1. PbHfS3 (Cmcm): G0W0@r2SCAN (with r2SCAN's spin-orbit coupling added) calculated least direct gap by G0W0 with spin-orbit coupling 2.37 eV, calculated excess of the least direct gap over the band gap by G0W0 with spin-orbit coupling 0.32 eV
2. Rb2K2Ge9 (I4mm): G0W0@r2SCAN (with r2SCAN's spin-orbit coupling added) calculated least direct gap by G0W0 with spin-orbit coupling 2.16 eV, calculated excess of the least direct gap over the band gap by G0W0 with spin-orbit coupling 0.23 eV
3. scheelite-type ZrGeO4: G0W0@r2SCAN (with r2SCAN's spin-orbit coupling added) calculated least direct gap by G0W0 with spin-orbit coupling 6.48 eV, calculated excess of the least direct gap over the band gap by G0W0 with spin-orbit coupling 0.15 eV